DFT results

DFT-LDA predicts that CrAlF6 [P4/mmm] (P4/mmm order with 33% unlike pairs) (remark: doubtful: it includes the strain energy of another functional's geometry) has a ΔE vs. Fm-3m order of 17.32 meV/atom.